Simulation summary

With DFT-PBEsol, we obtain for NaMg4As3 (R-3m) a conventional cell volume (hexagonal axes, Z = 3) of 550.5 Å³.